Computed values

Q: What does DFT (r2SCAN) give for CeGdO<sub>2</sub>Te (space group No. 107)?
A: The avg. Bader vol. (Ce) is 19.2 Å3, the avg. Bader vol. (Gd) is 16.4 Å3, the avg. Bader vol. (O) is 13.2 Å3 and the avg. Bader vol. (Te) is 41.4 Å3.

Q: What does DFT (r2SCAN) give for Ba<sub>2</sub>CuZn<sub>2</sub>P<sub>3</sub> (space group No. 194) (temp. 300 K)?
A: The third-order force as a percentage of the second-order force for classical thermal displacements is 24, the four-phonon scattering as a percentage of all scattering of heat-carrying phonons is 8 and the percentage of κ<sub>lat</sub> carried by phonon coherences is 3.